According to DFT (r2SCAN), CsLiMgH4 (R3m) has a unit-cell volume (hexagonal axes) of 3398 Å³, a number of formula units Z of 33 and a volume per atom of 14.71 Å³. At the DFT (r2SCAN) level, BaMg2In2N4 (P3m1) shows a unit cell volume of 139.8 Å³ and a number of atoms in the cell of 9. At the DFT (PBEsol) level, Ga4Al3SbAs6 (R3m) shows a conventional cell volume (hexagonal axes, Z = 3) of 994.1 Å³ and a volume per atom of 23.67 Å³. At the r2SCAN+rVV10 level, monoclinic TaSb2 (C2/m) shows a unit cell volume of 270.4 Å³ and a number of atoms in the cell of 12.